First-principles data

| Formula | Space group | Method | Static ε$_{r}$ |
|---|---|---|---|
| SbAsN$_{2}$O$_{2}$ | P1, no. 1 | GGA-PBEsol | 8.1 |
| chalcopyrite zinc silicon diarsenide | I$\bar{4}$2d, no. 122 | PBE0 | 11.6 |